First-principles data

We ran DFT-r2SCAN on orthorhombic BiSc$_2$NbO$_8$ (Cmmm) and found that its energy above the hull (EAH) is 66 meV/atom, its cohesive energy of the solid is 5.99 eV/atom, its theoretical density is 5.82 g/cc and its formation energy with SOC is -2.657 eV/atom.

When tetragonal CrGa$_3$ (P4$_2$/mnm) is calculated with DFT-r2SCAN, the energy above the hull (EAH) is 83 meV/atom, the cohesive energy of the solid is 3.03 eV/atom and the theoretical density is 6.50 g/cc.

We ran r²SCAN+rVV10 on trigonal Pb$_2$CdBr$_6$ (P$\bar{3}$) and found that its energy above the hull (EAH) is 28 meV/atom, its cohesive energy of the solid is 2.85 eV/atom, its theoretical density is 5.94 g/cc and its formation energy with SOC is -0.961 eV/atom.

When monoclinic PaVO$_4$F (C2/m) is calculated with DFT-r2SCAN, the energy above the hull (EAH) is 62 meV/atom, the cohesive energy of the solid is 6.64 eV/atom, the theoretical density is 5.68 g/cc and the formation energy with SOC is -3.326 eV/atom.